First-principles data

r²SCAN gives PbHfO4 (space group P2_12_12) a total spin moment per formula unit of 0.00 μB.
r²SCAN predicts that MgHfZn2 (space group P3m1) (remark: the magnetic order is undecided) has a net magnetic moment of 0.5 μB per formula unit.
HSE predicts that K2Ag2GeS4 (space group I222) has a magnetic moment per formula unit of 0.00 μB.
DFT-LDA gives CoPd (space group P-6m2) a M_tot per f.u. of 2.13 μB.
r²SCAN gives Cs2Hf2TaF15 (space group P4/m) a total magnetic moment per formula unit of 0.00 μB.
r²SCAN predicts that KLiBa2B12Se2 (space group C2221) has a net moment of 0.00 μB/formula unit.
r²SCAN gives NaInGeO4 (space group Pnma) a magnetic moment of 0.00 μB/formula unit.
r²SCAN gives LiBa3PtO6 (space group R-3c) a net magnetic moment of 1.00 μB per formula unit.
SOGGA gives FeNi2B (space group Pnma) a magnetic moment per formula unit of 2.76 μB.
r²SCAN gives Ga12O17(OH) (space group Cm) a total spin moment per formula unit of 0.00 μB.
HSE gives DyAgCu4 (space group F-43m) (remark: doubtful: the run may have ended in a false, metastable or unconverged electronic or spin state; other calculations of this phase find no net moment) a magnetic moment of 4.83 μB/formula unit.
WC gives MnCoCuPb (space group F-43m) (remark: another spin order may be lower) a total magnetization of 4.43 μB per formula unit.